Simulation summary

[HSE06] Ba4Al (I4/m): unit cell volume = 529.6 Å³, number of formula units Z = 2
[r2SCAN] Ba3CaMg4P4H4 (No. 107): volume of the unit cell (32 atoms) = 671.9 Å³
[r²SCAN+rVV10] BaCr2O4 (No. 11): unit cell volume (Z = 2) = 178.5 Å³
[PBE] potassium chromium trifluoride (KCrF3) (No. 152): unit-cell volume = 227.1 Å³, number of atoms in the cell = 15
[r²SCAN+rVV10] Cu3PO4 (P-3m1): cell volume (16 atoms) = 176.6 Å³, volume per atom = 11.04 Å³
[r2SCAN] lanthanum aluminum oxide (LaAlO3) (No. 2): volume of the conventional unit cell (Z = 6) = 455.1 Å³
[r2SCAN] La3Cu (No. 123): volume of the unit cell (Z = 1) = 122.2 Å³
[r²SCAN+rVV10] CuSc6I10 (No. 2): conventional cell volume = 541.3 Å³, number of atoms in the cell = 17
[r²SCAN+rVV10] Ag4P3 (No. 11): volume of the conventional unit cell = 1022 Å³, number of formula units Z = 8, volume per atom = 18.25 Å³
[r²SCAN+rVV10] GeNBr (No. 4): unit-cell volume = 407.2 Å³, number of atoms in the cell = 18
[r2SCAN] BaLu2ZnSe5 (No. 140): unit cell volume (36 atoms) = 883.3 Å³
[r²SCAN+D3(BJ)-ATM] Sr2HfSiO6 (No. 225): volume of the unit cell = 460.8 Å³, number of atoms in the cell = 40